Computed values

| crystal | symmetry | method | unit-cell volume [Å³] | number of atoms in the cell |
|---|---|---|---|---|
| monoclinic Nb₄Ir₃Pt | P2/m, no. 10 | PET-MAD-S 1.6 (machine-learned potential) | 128.3 | 8 |